Calculated properties

Q: What does r2SCAN give for Sr2SnGe2 in No. 127?
A: The interband ε2 (3 eV) is 7.5 and the interband ε2 (5 eV) is 5.9.

Q: What does r2SCAN+rVV10 give for TlAsTe2 in No. 160?
A: The calculated least direct gap is 0.69 eV and the calculated band gap with spin-orbit coupling is 0.00 eV.
Measurements on TlAsTe2 (amorphous) find an optical gap of 0.62 eV (300 K).

Task: estimate the r2SCAN result for TiAu4 in Pnma.
Answer: density 16.34 g/cm³ and states at Fermi level 0.409 per eV per atom

Q: What does r2SCAN + spin-orbit coupling give for holes in Cs3As2Cl9 in No. 164?
A: The highest power factor over relaxation time (300 K) is 5.1 ×10¹⁰ W/(m K² s), the highest power factor over relaxation time (600 K) is 11 ×10¹⁰ W/(m K² s) and the highest power factor over relaxation time (900 K) is 15 ×10¹⁰ W/(m K² s).